Task: estimate the r2SCAN result for BaPd2Al2 (I4/mmm, tetragonal) (remark: metallic, and in good metals electrons carry most of the heat).
Answer: B/G 2.47, longitudinal acoustic velocity 3.57 km/s, shear-wave speed c_s 1.83 km/s, average sound speed v_avg 2.05 km/s, T_D 218 K and minimum phonon thermal conductivity 0.51 W/m·K

Task: estimate the r²SCAN+rVV10 result for Ge5F12 (P2_1/c, monoclinic).
Answer: B/G 1.32, longitudinal acoustic velocity 3.16 km/s, shear-wave speed c_s 1.94 km/s, average sound speed v_avg 2.14 km/s, T_D 263 K and minimum phonon thermal conductivity 0.67 W/m·K

Task: estimate the r2SCAN result for LaPdZnAl2 (Imm2, orthorhombic) (remark: metallic, and in good metals electrons carry most of the heat).
Answer: B/G 2.56, longitudinal acoustic velocity 4.70 km/s, shear-wave speed c_s 2.38 km/s, average sound speed v_avg 2.67 km/s, T_D 292 K and minimum phonon thermal conductivity 0.71 W/m·K

Task: estimate the r²SCAN+U result for La2CoScO6 (Fm-3m, cubic).
Answer: B/G 1.82, longitudinal acoustic velocity 7.14 km/s, shear-wave speed c_s 4.02 km/s, average sound speed v_avg 4.47 km/s, T_D 584 K and minimum phonon thermal conductivity 1.6 W/m·K

Task: estimate the r2SCAN result for Re4Si7 (Cm, monoclinic).
Answer: B/G 1.30, longitudinal acoustic velocity 6.82 km/s, shear-wave speed c_s 4.20 km/s, average sound speed v_avg 4.64 km/s, T_D 577 K and minimum phonon thermal conductivity 1.5 W/m·K

Q: What does r2SCAN give for Rb2CO3 (rubidium carbonate) (P2_1/c, monoclinic)?
A: The B/G is 2.13, the longitudinal acoustic velocity is 3.25 km/s, the shear-wave speed c_s is 1.75 km/s, the average sound speed v_avg is 1.95 km/s, the T_D is 222 K and the minimum phonon thermal conductivity is 0.55 W/m·K.

Task: estimate the r2SCAN result for La4Ti3O12 (P-1, triclinic).
Answer: B/G 1.85, longitudinal acoustic velocity 6.11 km/s, shear-wave speed c_s 3.43 km/s, average sound speed v_avg 3.82 km/s, T_D 483 K and minimum phonon thermal conductivity 1.3 W/m·K

Q: What does r2SCAN give for MgNb2Co3Bi3 (Cc)?
A: The B/G is 1.92, the longitudinal acoustic velocity is 4.65 km/s, the shear-wave speed c_s is 2.58 km/s, the average sound speed v_avg is 2.87 km/s, the T_D is 322 K and the minimum phonon thermal conductivity is 0.78 W/m·K.

Q: What does r²SCAN+rVV10 give for C2H8AgN2O4Re (P-1, triclinic)?
A: The B/G is 2.61, the longitudinal acoustic velocity is 3.03 km/s, the shear-wave speed c_s is 1.53 km/s, the average sound speed v_avg is 1.71 km/s, the T_D is 236 K and the minimum phonon thermal conductivity is 0.73 W/m·K.

Task: estimate the r2SCAN result for Hf3Co2In3 (P-62m, hexagonal) (remark: metallic, and in good metals electrons carry most of the heat).
Answer: B/G 1.77, longitudinal acoustic velocity 4.39 km/s, shear-wave speed c_s 2.49 km/s, average sound speed v_avg 2.77 km/s, T_D 312 K and minimum phonon thermal conductivity 0.74 W/m·K

Task: estimate the r2SCAN result for EuPtIn4 (Cmcm, orthorhombic) (remark: metallic, and in good metals electrons carry most of the heat).
Answer: B/G 2.13, longitudinal acoustic velocity 3.41 km/s, shear-wave speed c_s 1.83 km/s, average sound speed v_avg 2.04 km/s, T_D 211 K and minimum phonon thermal conductivity 0.47 W/m·K

Q: What does r2SCAN give for Y4AlN3 (P6_3/mmc, hexagonal) (remark: metallic, and in good metals electrons carry most of the heat)?
A: The B/G is 1.45, the longitudinal acoustic velocity is 6.75 km/s, the shear-wave speed c_s is 4.05 km/s, the average sound speed v_avg is 4.48 km/s, the T_D is 514 K and the minimum phonon thermal conductivity is 1.2 W/m·K.

Task: estimate the r2SCAN result for Sc5Ag4Au (P4/mmm, tetragonal) (remark: metallic, and in good metals electrons carry most of the heat).
Answer: B/G 2.58, longitudinal acoustic velocity 4.46 km/s, shear-wave speed c_s 2.25 km/s, average sound speed v_avg 2.53 km/s, T_D 278 K and minimum phonon thermal conductivity 0.68 W/m·K

Q: What does r2SCAN give for PdAg2Zn5 (I4/mmm, tetragonal) (remark: metallic, and in good metals electrons carry most of the heat)?
A: The B/G is 3.76, the longitudinal acoustic velocity is 4.17 km/s, the shear-wave speed c_s is 1.85 km/s, the average sound speed v_avg is 2.09 km/s, the T_D is 253 K and the minimum phonon thermal conductivity is 0.73 W/m·K.

Task: estimate the r2SCAN result for YPdPb (P-62m, hexagonal) (remark: metallic, and in good metals electrons carry most of the heat).
Answer: B/G 2.28, longitudinal acoustic velocity 3.84 km/s, shear-wave speed c_s 2.02 km/s, average sound speed v_avg 2.26 km/s, T_D 238 K and minimum phonon thermal conductivity 0.55 W/m·K

Q: What does r2SCAN give for chalcopyrite ZGP (I-42d, tetragonal)?
A: The B/G is 1.52, the longitudinal acoustic velocity is 6.16 km/s, the shear-wave speed c_s is 3.64 km/s, the average sound speed v_avg is 4.04 km/s, the T_D is 443 K and the minimum phonon thermal conductivity is 1.0 W/m·K.
In the lab, ZnGeP2 (I-42d) shows a Debye temperature of 420 K (chalcopyrite).